First-principles data

With HSE, we obtain for orthorhombic MgB2ON2 (Cmc21) a theoretical direct gap Eg^dir of 6.29 eV.

Calculations on rhombohedral Ac2SeF4 (R3m) with r²SCANh yield a theoretical direct gap Eg^dir of 4.64 eV, a theoretical density of 7.85 g/cm^3 and an energy above the lowest-energy combination of other phases of 85 meV/atom.